Al₈Fe₄Tb (space group I4/mmm)
functional: DFT (r2SCAN)
nearest neighbours (Fe–Fe): 2.50 Å
nearest neighbours (Fe–Al): 2.52 Å
nearest neighbours (Tb–Al): 2.98 Å

Ni₃La₃Sb₄ (space group I4̄3d)
functional: DFT (r2SCAN)
colour CIELAB (L*): 71
colour CIELAB (a*): 1
colour CIELAB (b*): -3
colour CIELAB (C*): 4

CdSb₂ (space group P4₃2₁2)
functional: hybrid DFT (HSE06)
calculated least direct gap: 1.20 eV
calculated band gap with spin-orbit coupling: 1.13 eV
calculated least direct gap with spin-orbit coupling: 1.13 eV

PtNiCl₆ (space group P3̄1c)
functional: r2SCAN+U+rVV10
mean Bader charge (Ni): 1.16 e
mean Bader charge (Pt): 1.07 e
mean Bader charge (Cl): -0.37 e

VTi₃Mg₄N₈ (space group R3̄m), double counting: fixed, bands: pbesol, kelvin: 600
functional: PBEsol+DMFT at 600 K with a fixed double counting
magnetic ions' share of the states at the poorer edge of the gap by DMFT, taken as 0 if there is no gap or a wide band sets it: 0.00 %

I4/mmm Pt2Si(112) on R-3m KNdS2(10-14)
functional: r2SCAN+rVV10 with HSE06 band edges
remark: this method failed a lab check: a barrier's change between two metals on one substrate; 4f levels left out
electron barrier: 0.976 eV
hole barrier: 2.10 eV

molybdenum ditelluride (MoTe₂) (space group C2/m)
functional: r2SCAN+D4
net magnetic moment: 0.00 μB per atom

BeLiN (space group P2₁/c), point defect Nᵢ, growth conditions most conducive to defect formation
functional: r2SCAN with HSE06 band edges
formation energy with Fermi level in mid gap: 3.69 eV

AgGaSe2 (space group P-4m2)
functional: hybrid DFT (HSE06)
elastic constant C44: 24.61 GPa
Poisson's ratio (Hill average): 0.339
longitudinal speed of sound in a polycrystal: 3.837 km/s
transverse speed of sound in a polycrystal: 1.893 km/s
elastic Debye temperature: 216.1 K
lab value: AgGaSe2 (chalcopyrite, I-42d): Debye temperature 156 K

InAu₃Sb₂ (space group I4/mmm)
functional: DFT (r2SCAN)
formation energy: -0.10 eV per atom

Ba₂CdB₂O₆ (space group C2/m), T = 300 K
functional: DFT (r2SCAN)
median free path (heat carriers): 20 nm
median speed (heat carriers): 2.3 km/s
median lifetime (heat carriers): 6.2 ps

Al₇Ag (space group P1̄)
functional: DFT (r2SCAN)
permittivity at 633 nm (ε1): -37
permittivity at 633 nm (ε2): 33

SnMnSb₂O₈ (space group Cmmm), T = 300 K
functional: r2SCAN+U
cubic forces at classical thermal displacements percent of harmonic: 14
four phonon percent of heat carrying phonons scattering: 4
tunnelling percent of conductivity: 1

sulvanite-type copper tantalum sulfide
functional: DFT (r2SCAN)
gap slope with pressure: -5.7 meV/GPa
calculated gap slope with log volume: 0.24 eV
calculated least direct gap slope with log volume: 0.35 eV
hydrostatic bulk modulus: 42.4 GPa

wurtzite GaN (space group P63mc), interstitial Ti
functional: r2SCAN with HSE06 band edges
remark: further charges may be stable
zero phonon line (hole capture at charge +2): 1.77 eV
mean phonon energy (hole capture at charge +2): 66 meV
classical barrier to nonradiative capture (hole capture at charge +2): 0.44 eV
emission peak if radiative (hole capture at charge +2): 1.09 eV

beta-AlGaO₃
functional: DFT (r2SCAN)
elastic constant (C46): 28.4 GPa